Simulation summary

According to r²SCAN, Ba2Sr8Ir (C2/m) has a barium 5p occupation number per atom of 6.0, a centroid of the occupied Ba 5p PDOS (EF = 0) of -14.30 eV, an iridium 5d occupation number per atom of 8.9 and a centroid of the occupied Ir 5d PDOS (EF = 0) of -2.04 eV.
According to TASK, AuAlSiO4 (R3c) has a calculated bandgap of 2.70 eV.